At the r2SCAN level, BiNiTm [F4̄3m, no. 216] shows a vib. entropy (50 K) of 15.0 J/(mol K), a vib. entropy (100 K) of 45.9 J/(mol K), a vib. entropy (200 K) of 90.6 J/(mol K), a vib. entropy (298 K) of 119.1 J/(mol K), a vib. entropy (600 K) of 170.4 J/(mol K) and a vib. entropy (1000 K) of 208.5 J/(mol K).